Computed values

At the HSEsol level, AgGaSi2P4 (No. 82) shows an E_f of -0.26 eV/atom.
According to r2SCAN, Pb2Nd2O7 pyrochlore has a volume per atom of 14.7 Å^3/atom.
According to r2SCAN, ZrNH (No. 166) has a volume per atom of 10.9 Å^3/atom.
According to G0W0@r²SCAN, Li2(BF4)F (No. 141) has a smallest direct quasiparticle gap from G0W0 on top of r2SCAN of 13.38 eV and an offset of the smallest direct gap above the band gap in G0W0 starting from r2SCAN of 0.10 eV.
At the r2SCAN level, La2CuGe6 (No. 38) shows a magnetization M of 0.00 Bohr magnetons per atom.
At the PBEsol level, ordered Sn0.25Si0.75 (No. 115) ((001) in-plane biaxial strain of -0.75%) shows an elastic Debye temperature θ_D of 410.4 K.
At the PBEsol level, TiRuAgGa (I-4m2) shows a volume per atom of 14.8 Å^3/atom.
According to r2SCAN, Ac3AlO6 (Cmc21) has an effective hole mass m_h* along the direction of largest mass of 3.87 m_0, a vertical energy spacing from the valence band edge to the next band below of 0.19 eV, a smallest splitting between the lowest and next conduction bands near the conduction band minimum of 0.95 eV, a smallest energy separation to the next band among states near the valence band maximum of 0.00 eV, a splitting between the spin-up and spin-down conduction band minima of 0.00 eV and a splitting between the spin-up and spin-down valence band maxima of 0.00 eV.
At the HSE06 level, NaAgO2 (No. 12) shows a calculated smallest direct gap of 2.78 eV, a density ρ of 5.13 g cm⁻³ and a formation energy with respect to competing phases of 54 meV/atom.
At the r2SCAN level, NaZnSb (No. 129) ((001) in-plane biaxial strain of +2%) shows a c-axis resistivity–mean free path product of 322.6 10⁻¹⁶ Ω m².
According to PBE, Ga4PAsSb2 (No. 6) (+2.4% uniaxial deformation along [100]) has a calculated bandgap energy of 0.00 eV.
According to r²SCAN+D4, (PH4)(HF2) (Cmme) has a density ρ of 1.58 g cm⁻³ and a formation energy with respect to competing phases of 41 meV/atom.
According to PBEsol, ZnSiN2 (No. 166) ((11-20) in-plane biaxial strain of -2%) has a volume per atom of 8.3 Å^3/atom.
At the r²SCAN+rVV10 level, SbSI (No. 156) shows a magnetization M of 0.00 Bohr magnetons per atom.
At the r²SCAN+rVV10 level, CaAl2As2 (No. 166) shows an effective hole mass m_h* along the direction of largest mass of 0.53 m_0, a vertical energy spacing from the valence band edge to the next band below of 1.52 eV, a smallest splitting between the lowest and next conduction bands near the conduction band minimum of 0.24 eV, a smallest energy separation to the next band among states near the valence band maximum of 1.42 eV, a max(⟨m_e*⟩, ⟨m_h*⟩) of 0.35 m_0 and an electron–hole directional contrast of 31.8.
At the PBE+D3(BJ) level, an isolated sheet of Sb2S3 (No. 12) (2L) shows a cleavage energy of 0.32 J/m².
At the rev-vdW-DF2 level, WP4 (No. 15) shows a volume per atom of 16.4 Å^3/atom.
At the r2SCAN level, Ce3Ni2Al3B (No. 189) shows an E_f of -0.34 eV/atom.
According to r2SCAN, Zn4Te3O (No. 215) has a calculated bandgap energy of 0.00 eV.
At the r2SCAN level, ScZrAl (No. 194) shows a volume per atom of 20.9 Å^3/atom.
According to PET-OMat-S+D3(BJ) (machine-learned potential), In2Ga2SSe3 (P3m1) has a C44 of 8.27 GPa.
According to GW (G0W0@LDA), rocksalt CaS (No. 225) (ε_biax = +1.5% in the (001) plane, all other strains zero) has a calculated bandgap energy of 4.32 eV. As measured, unstrained CaS (Fm-3m) has a band gap of 4.41 eV.
At the PBE level, Cd3HgZn2Se6 (No. 156) ((0001) in-plane biaxial strain of -0.75%) shows a total energy per atom referenced to zero strain of 0.949 meV/atom and a half-trace of the in-plane stress tensor (compression negative) of -0.645 GPa.
At the r²SCAN+rVV10 level, L-Mg2NF shows a density ρ of 3.12 g cm⁻³, a formation energy with respect to competing phases of 1 meV/atom and a cohesive energy of 4.39 eV/atom. In the lab, it shows a density of 3.07 g/cm³ (tetragonal, X-ray density, powder X-ray diffraction).